Calculated properties

compound  space group  system  functional  remark  highest-frequency Γ mode without LO–TO splitting [cm⁻¹]
PbHg4S3Se2  C2/m  -  PET-MAD-S 1.6 (machine-learned potential)  without LO-TO splitting  223
K₂GeCl₆  I4/m  +3% shear strain between [100] and [001]  DFT-PBEsol  without LO-TO splitting  307
Ga₇P₄N₃  R3m  -  PET-OMat-S (machine-learned potential)  without LO-TO splitting  579
In₃B₂P₂As₃  R3m  -  DFT (r2SCAN)  without LO-TO splitting  698